According to DFT-r2SCAN, Zr6PTe2 (P-62m) has a reflectivity at 450 nm of 46 %, a reflectivity at 550 nm of 60 %, a reflectivity at 633 nm of 61 % and a reflectivity at 650 nm of 60 %. At the DFT-r2SCAN level, TlAsO2 (Cc) shows a m*_DOS,e of 0.93 m_0, a hole density-of-states effective mass of 5.03 m_0, an average hole effective mass (r2SCAN) of 2.72 m_0, a smallest splitting between the lowest and next conduction bands near the conduction band minimum of 0.80 eV, a smallest principal value of the conduction-band effective mass tensor of 0.43 m_0 and a largest principal value of the conduction-band effective mass tensor of 0.68 m_0. At the DFT-r2SCAN level, InCu5Ca (I-4m2) shows an absorption cross section per unit volume of a small sphere in water from 400 to 700 nm of 26 μm²/μm³ and an absorption cross section per unit volume of a small sphere in water from 700 to 1350 nm of 2.8 μm²/μm³. According to DFT-r2SCAN, Pt2NiLa3 (Pnma) has a ρλ product along the least favorable axis of 52.0 ×10⁻¹⁶ Ω m².